| formula | symmetry | system | theory | remark | result |
|---|---|---|---|---|---|
| Ca2 O8 V3 | P63 | - | r2SCAN+U | - | energy above hull 129 meV/atom; density 3.71 g/cm³ |
| InSb-IV | Cmcm | - | DFT (PBEsol) | - | lowest optical phonon at the zone centre (negative if imaginary) 17.22 cm⁻¹ |
| Ge2 Na4 S5 | P-1 | - | r2SCAN shifted to the HSE06 gap | - | refractive index at long wavelengths 2.14; electronic permittivity 4.59; refractive index at 589 nm 2.25; birefringence at long wavelengths 0.113; birefringence at 589 nm 0.116; Abbe number 14 |
| Hf1 Ir1 Rh1 Sn1 | I-4m2 | V_Hf^0 defect, 32 atoms per supercell | DFT (PBEsol) | doubtful | density of states within about 0.4 eV of the Fermi level 0.329 states/eV per atom |
| lanthanum tungsten nitride | P4mm | - | DFT (r2SCAN) | - | interband ε2 (0.5 eV) 3.1; interband ε2 (0.75 eV) 3.9; interband ε2 (1 eV) 4.7; interband ε2 (1.25 eV) 4.7; interband ε2 (1.5 eV) 3.8; interband ε2 (2 eV) 2.8 |
| Ag3 Fe1 O8 V2 | C2/c | - | r2SCAN+U | - | mean on site force constant (Ag) 49 N/m; mean on site force constant (Fe) 207 N/m; mean on site force constant (V) 701 N/m; mean on site force constant (O) 214 N/m |
| Cu2 O4 Pb1 Zn1 | C2/m | - | DFT (PBEsol) | - | formation energy -0.83 eV/atom |
| Bi2 Ca3 In3 Sn1 | P-62m | - | r2SCAN+rVV10 | - | states at the Fermi level 0.44 per eV per atom |
| V3Fe4 | I4/mmm | - | DFT (PBEsol) | doubtful | computed band gap 0.00 eV |
| CrRuGa | P3m1 | - | MACE-MPA-0 (machine-learned potential) | - | lowest optical phonon at the zone centre (negative if imaginary) 122.5 cm⁻¹ |
| ordered Sn0.8Ge0.2Se | I4 | electron carriers | r2SCAN with spin–orbit coupling | The undoped crystal's own electrons and holes change the coefficient by 10 μV/K or more up to 10¹⁹ per cm³ at 600 K and up to 10²⁰ at 900 K, and the second set's often at heavier doping and lower temperature too. Those values hang on the gap, and on giving electrons and holes the same relaxation time. r2SCAN usually makes a gap too narrow. HSE06 gives these bands a gap of 0.34 eV | highest power factor over relaxation time (with a coefficient of at least 100 microvolt per K, 600 K) 36 ×10¹⁰ W/(m K² s) |
| C6 Cr22 W1 | Fm-3m | - | DFT (r2SCAN) | - | density 7.54 g/cm³; energy above competing phases 137 meV/atom; cohesive energy 4.37 eV/atom; states at Fermi level 0.59 per eV per atom |